DFT results

Crystal	Symmetry	Functional	Calculated lowest direct bandgap [eV]	Calculated SOC-corrected band gap [eV]
SrYF5	P4/mmm	HSE	8.58	8.58